Calculated properties

CrH<sub>2</sub> (space group I4/mmm, no. 139) | r2SCAN + SOC | magneto-crystalline anisotropy energy density K<sub>MCA</sub>: -1.33 MJ/m³ | magnetocrystalline anisotropy energy: -0.17 meV per magnetic atom